DFT results

1. melt-quenched amorphous Si21.4La14.3O64.3: r2SCAN+rVV10 (remark: a learned potential made the glass) density 4.25 g/cm³
2. tetragonal Ca2CuF6 (No. 136): r2SCAN+U calculated band gap 2.9 eV
3. Ni3Au3Ga2 (Pmmm): DFT (LDA) (remark: doubtful: it includes the strain energy of another functional's geometry) energy of formation -0.2 eV per atom
4. tetragonal Ga2SbTe4 (No. 126), Sb-121 Mossbauer data: r2SCAN+rVV10 isomer shift against InSb (Sb) -5.90 mm/s, quadrupole coupling (Sb) 9.45 mm/s, field gradient Vzz (Sb) -21.5 ×10²¹ V/m², field gradient's asymmetry (Sb) 0.00
5. monoclinic Cu2SiSe3 (No. 9), electron carriers: HSE06 + SOC highest power factor over relaxation time (with a coefficient of at least 100 microvolt per K, 300 K) 1.6 ×10¹⁰ W/(m K² s), highest power factor over relaxation time (with a coefficient of at least 100 microvolt per K, 600 K) 12 ×10¹⁰ W/(m K² s)
6. (010) orthorhombic KGe3Te4 surface (No. 65): r2SCAN+rVV10 work function 4.5 eV
7. AgV6O15 (Cm): hybrid DFT (HSE06) sizes of the largest moments within atomic spheres (V) 0.35 μB
8. tetragonal ScHf2P2 (No. 127): DFT (r2SCAN) elastic constant (C11) 245 GPa, elastic constant (C12) 72.5 GPa, elastic constant (C13) 83.2 GPa, elastic constant (C33) 274 GPa, elastic constant (C44) 110 GPa, elastic constant (C66) 88.9 GPa
9. monoclinic Ba2MgB2O6 (No. 12): r2SCAN+D3(BJ)-ATM calculated smallest direct gap 5.697 eV
10. orthorhombic Mn2Cu2Al3 (No. 65): DFT (r2SCAN) states at the Fermi level 0.34 per eV per atom
11. triclinic C38H34N6 (No. 2): r2SCAN+rVV10 distance to the next valence band 0.22 eV
12. Fm-3m Ag(110) on Pmn21 Te2SO7(010), fit 2: r2SCAN+rVV10 (remark: this method failed a lab check: work of separation) work of separation 0.220 J/m²